Calculated properties

At the r²SCAN+rVV10 level, orthorhombic BaHfSe2S in Pnma, orthorhombic shows a unit cell volume of 527.2 Å³ and a number of formula units Z of 4.

According to r2SCAN, monoclinic La2NbO5 in C2/m, monoclinic has a conventional cell volume (96 atoms) of 1499 Å³.

At the r2SCAN level, cubic CuCoCr4S8 in F-43m, cubic shows a unit cell volume of 958.2 Å³, a number of formula units Z of 4 and a volume per atom of 17.11 Å³.

According to r²SCAN+rVV10, trigonal Zn3Bi in P3, trigonal has a unit-cell volume of 169.6 Å³ and a number of atoms in the cell of 8.

At the r2SCAN level, orthorhombic AgCu4Mg3Zn in Fmm2, orthorhombic shows a volume of the unit cell (36 atoms) of 531.8 Å³.

According to r2SCAN, orthorhombic Ga2AlSb3 in Imm2, orthorhombic has a cell volume of 349.1 Å³ and a number of atoms in the cell of 12.

According to PBEsol, trigonal HgBe2SSe2 in P3m1, trigonal has a cell volume V (Z = 1) of 115.9 Å³.

According to r2SCAN, triclinic RbHTeO3 in P1, triclinic has a conventional cell volume (6 atoms) of 112.0 Å³ and a volume per atom of 18.66 Å³.